Simulation summary

We ran r2SCAN+rVV10 with HSE06 band edges on the WO3 (001) [P4/nmm]/BiGaO3 (001) [Pcca] heterojunction and found that its valence-band edge of WO3 above that of BiGaO3 is -1.34 eV and its conduction-band edge of WO3 above that of BiGaO3 is -2.62 eV.
When the ZnSiAs2 (110) [I-42d]/CuCl (110) [F-43m] heterojunction is calculated with r2SCAN+rVV10 with HSE06 band edges, the valence-band edge of ZnSiAs2 above that of CuCl is 0.699 eV and the conduction-band edge of ZnSiAs2 above that of CuCl is 0.0294 eV.
We ran r2SCAN+rVV10 with HSE06 band edges on I4/mmm La2O2Te(101) on I4/mmm OsAl2(101) and found that its valence-band edge of La2O2Te above that of OsAl2 is -1.34 eV and its conduction-band edge of La2O2Te above that of OsAl2 is 0.24 eV.
We ran r2SCAN+rVV10 with HSE06 band edges on the BaO (100) [Fm-3m]/AgGaTe2 (103) [I-42d] heterojunction and found that its valence-band edge of BaO above that of AgGaTe2 is -0.65 eV and its conduction-band edge of BaO above that of AgGaTe2 is 1.52 eV.
We ran r2SCAN+rVV10 with HSE06 band edges on the Ag4SiO4 (101) [P42/n]/Sb2Te3 (0001) [R-3m] heterojunction and found that its valence-band edge of Ag4SiO4 above that of Sb2Te3 is -0.744 eV and its conduction-band edge of Ag4SiO4 above that of Sb2Te3 is 0.842 eV.
When the TlI (010) [Cmcm]/Cs2PtCl6 (110) [Fm-3m] heterojunction is calculated with r2SCAN+rVV10 with HSE06 band edges, the valence-band edge of TlI above that of Cs2PtCl6 is 2.35 eV.
We ran r2SCAN+rVV10 with HSE06 band edges on the AgBr (100) [Fm-3m]/InP (110) [F-43m] heterojunction and found that its valence-band edge of AgBr above that of InP is -0.769 eV and its conduction-band edge of AgBr above that of InP is -0.207 eV.
We ran r2SCAN+rVV10 with HSE06 band edges on the Th3N4 (0001) [R-3m]/ScAlN2 (010) [Pmc21] [wurtzite (10-10)] heterojunction and found that its valence-band edge of Th3N4 above that of ScAlN2 is 0.61 eV and its conduction-band edge of Th3N4 above that of ScAlN2 is -1.37 eV.
When the AlGaAs2 (112) [P-4m2] [zincblende (110)]/Ga2AsP (112) [P-4m2] [zincblende (110)] heterojunction, fit 3 is calculated with r2SCAN+rVV10 with HSE06 band edges (remark: not checked against measurements), the valence-band edge of AlGaAs2 above that of Ga2AsP is -0.06 eV and the conduction-band edge of AlGaAs2 above that of Ga2AsP is -0.07 eV.
We ran r2SCAN+rVV10 with HSE06 band edges on the CsBr (110) [Pm-3m]/GeSe (001) [Pnma] heterojunction and found that its valence-band edge of CsBr above that of GeSe is -1.92 eV and its conduction-band edge of CsBr above that of GeSe is 2.31 eV.
When the MgAl2O4 (100) [Fd-3m]/PbTiO3 (100) [P4mm] heterojunction is calculated with r2SCAN+rVV10 with HSE06 band edges, the valence-band edge of MgAl2O4 above that of PbTiO3 is -1.62 eV and the conduction-band edge of MgAl2O4 above that of PbTiO3 is 2.79 eV.
We ran r2SCAN+rVV10 with dielectric-dependent hybrid r2SCAN band edges on P-4m2 Ga2AsP(100) [zincblende (110)] on I-42d ZnSiAs2(110) (remark: not checked against measurements) and found that its valence-band edge of Ga2AsP above that of ZnSiAs2 is -0.06 eV and its conduction-band edge of Ga2AsP above that of ZnSiAs2 is 0.01 eV.
We ran r2SCAN+rVV10 with HSE06 band edges on Fddd Ag2SO4(001) on Fm-3m CaF2(111) and found that its valence-band edge of Ag2SO4 above that of CaF2 is 3.08 eV and its conduction-band edge of Ag2SO4 above that of CaF2 is -3.25 eV.
Experimentally, the interface of CuInS2 with CuInSe2 (chalcopyrite) has a valence band offset of 0.87 eV (in size, XPS). We ran hybrid DFT (HSE06) on the CuInSe2 (101) [I-42d]/CuInS2 (101) [I-42d] heterojunction, fit 2 (remark: not checked against measurements) and found that its valence-band edge of CuInSe2 above that of CuInS2 is 0.26 eV and its conduction-band edge of CuInSe2 above that of CuInS2 is -0.19 eV.
When the Dy2O3 (110) [Ia-3]/BN (110) [F-43m] heterojunction is calculated with r2SCAN+rVV10 with HSE06 band edges (remark: 4f levels left out), the valence-band edge of Dy2O3 above that of BN is -1.11 eV and the conduction-band edge of Dy2O3 above that of BN is -1.41 eV.
We ran r2SCAN+rVV10 with HSE06 band edges on the GaP (110) [F-43m]/CuAlS2 (110) [I-42d] heterojunction, fit 3 (remark: this method missed its lab check) and found that its valence-band edge of GaP above that of CuAlS2 is 0.66 eV and its conduction-band edge of GaP above that of CuAlS2 is -0.26 eV.